When Sr3BSbO3 (P63/mmc) is calculated with PET-OMat-S (machine-learned potential), the unit-cell volume (Z = 2) is 346.5 Å³ and the volume per atom is 21.65 Å³.
We ran optB88-vdW on 3R-MoS2 (R3m) and found that its cell volume V (hexagonal axes, Z = 3) is 165.8 Å³ and its volume per atom is 18.42 Å³.
We ran r2SCAN on CsTa(PO4)2 (R-3) and found that its cell volume V (hexagonal axes) is 598.7 Å³ and its number of formula units Z is 3.
We ran r2SCAN on SrPbNb2O6 (P4/mmm) and found that its unit-cell volume (10 atoms) is 132.7 Å³.
We ran PBEsol on LaRh2Si2N (I4/mmm) and found that its cell volume V is 187.4 Å³ and its number of formula units Z is 2.
We ran HSEsol on CsRe2N5 (P321) and found that its cell volume V is 152.5 Å³ and its number of formula units Z is 1.
When Sc6Al2CN (Fm-3m) is calculated with PET-OMat-S (machine-learned potential), the unit cell volume (40 atoms) is 712.1 Å³.
When VCrPt4 (Pmmm) is calculated with MACE-MPA-0 (machine-learned potential), the volume of the conventional unit cell (6 atoms) is 88.30 Å³.
We ran MACE-MPA-0 (machine-learned potential) on CoNi2Sb8 (P-1) and found that its unit cell volume (11 atoms) is 251.6 Å³.
When Cs2NbOBr5 (I4mm) is calculated with r2SCANh, the volume of the conventional unit cell (Z = 2) is 629.3 Å³.
When Sn5C3Ge2 (P3m1) is calculated with PET-MAD-S 1.6 (machine-learned potential), the unit-cell volume (Z = 1) is 204.6 Å³.
When NbVSe4 (P-6m2) is calculated with r2SCAN+rVV10, the unit cell volume is 129.8 Å³, the number of formula units Z is 1 and the volume per atom is 21.63 Å³.
When RuIrO4 (Cmmm) is calculated with PBEsol, the cell volume V (Z = 2) is 124.7 Å³.
When ZrIrSb (F-43m) is calculated with r2SCAN+D3(BJ)+SOC, the unit-cell volume (12 atoms) is 250.2 Å³.
We ran r2SCAN on MgSnTe2 (P3m1) and found that its cell volume is 137.4 Å³ and its number of formula units Z is 1.
When Ba3LaCuAs4 (P4/mmm) is calculated with r2SCAN, the cell volume V (Z = 1) is 294.2 Å³.
We ran r2SCAN+U+rVV10 on Mn7Cl12 (P-3m1) and found that its cell volume (19 atoms) is 430.5 Å³.
We ran rev-vdW-DF2 on Pb6SeS2Br6 (C2/m) (remark: doubtful: it relaxed to a cell whose proportions differ from the given one's by over 8%) and found that its unit cell volume (30 atoms) is 960.5 Å³ and its volume per atom is 32.02 Å³.
We ran r2SCAN+D3(BJ)-ATM on CsRb2BiF6 (R3) and found that its conventional cell volume (hexagonal axes) is 674.4 Å³, its number of atoms in the cell is 30 and its volume per atom is 22.48 Å³.
We ran r2SCAN on CsCl-type rhodium aluminide and found that its unit-cell volume is 26.40 Å³ and its number of atoms in the cell is 2.
We ran PBE+U on Mg3Ni3VO8 (C2/m) and found that its cell volume (30 atoms) is 302.7 Å³.
We ran HSE06 on Ge2Po3O10 (P-1) and found that its conventional cell volume (Z = 1) is 199.8 Å³.
When SrMnSb2 (Pnma) is calculated with r2SCAN+rVV10, the unit cell volume is 447.7 Å³ and the number of atoms in the cell is 16.
When RbBC8 (P-62m) is calculated with r2SCAN+rVV10, the cell volume (Z = 12) is 1660 Å³ and the volume per atom is 13.83 Å³.
When MgCu2In2S5 (Cm) is calculated with PBEsol, the unit cell volume (20 atoms) is 423.2 Å³.
We ran vdW-DF-C09 on BaCaAl4Se4Te4 (C222) and found that its cell volume V is 832.1 Å³, its number of formula units Z is 2 and its volume per atom is 29.72 Å³.
When InSnSb (F-43m) is calculated with SOGGA, the unit cell volume (Z = 4) is 366.2 Å³.
We ran GFN1-xTB (tight binding) on ordered Ga0.5Al0.5P (Pmc21) and found that its cell volume V is 175.4 Å³ and its number of atoms in the cell is 8.
When In2Si3O9 (P63/mcm) is calculated with MACE-MPA-0 (machine-learned potential), the volume of the conventional unit cell (28 atoms) is 359.0 Å³.
We ran r2SCAN on Hf8Ge15RuO48 (P1) and found that its unit cell volume (Z = 1) is 1006 Å³ and its volume per atom is 13.97 Å³.
We ran OFR2 on Au2CdSiTe4 (I-42m) and found that its volume of the unit cell is 483.6 Å³ and its number of formula units Z is 2.
We ran PBEsol on TiVC2 (P4/mmm) and found that its cell volume (Z = 1) is 37.09 Å³.